DFT results

AlVW2O8 (No. 13), temperature: 300 K
functional: r2SCAN+U
κL ∥ a (within one 100 nm grain): 7.3 W/m·K
intragranular κ_lat along the b axis (grain size 100 nm): 5.9 W/m·K
lattice thermal conductivity along the c axis within a single 100 nm grain: 6.2 W/m·K